Computed values

We ran DFT (r2SCAN) on monoclinic Fe2Mn2Ru [No. 12] and found that its net spin moment is 0.00 μB/atom. We ran DFT (r2SCAN) on LuMgAg [P-62m] and found that its net spin moment is 0.00 μB/atom. We ran r2SCAN+rVV10 on monoclinic CoGa2Se3 [No. 11] and found that its net spin moment is 0.00 μB/atom. When tetragonal Fe5NiRh2 [No. 139] is calculated with DFT (r2SCAN), the net spin moment is 2.24 μB/atom. We ran DFT (r2SCAN) on tetragonal AcORhSb [No. 129] and found that its net spin moment is 0.07 μB/atom. When FeCl3 [P312] is calculated with r2SCAN+U+rVV10, the net spin moment is 0.00 μB/atom. When Mg2Be17 [R-3m] is calculated with r2SCAN+rVV10, the net spin moment is 0.00 μB/atom. When triclinic O8SnZr3 [No. 1] is calculated with DFT (r2SCAN), the net spin moment is 0.00 μB/atom. We ran optB86b-vdW on W18O49 [P2/m] and found that its net spin moment is 0.00 μB/atom. When trigonal AsNiO6Sb [No. 163] is calculated with r2SCAN+U, the net spin moment is 0.00 μB/atom. When tetragonal CaMnO6SrTi [No. 99] is calculated with r2SCAN+U, the net spin moment is 0.00 μB/atom. We ran DFT (PBEsol) on FePd2Pt5 [I4/mmm] (at 1.5 GPa) and found that its net spin moment is 0.62 μB/atom. We ran r2SCAN+rVV10 on monoclinic Br8LiPu2Rb [No. 10] and found that its net spin moment is 0.83 μB/atom. When SnTe [Pnma] is calculated with r2SCAN+rVV10, the net spin moment is 0.00 μB/atom. We ran r2SCAN+U on monoclinic Cd2Ni3O8 [No. 12] and found that its net spin moment is 0.00 μB/atom. We ran r2SCAN+rVV10 on orthorhombic HfS5Zn3 [No. 51] and found that its net spin moment is 0.00 μB/atom.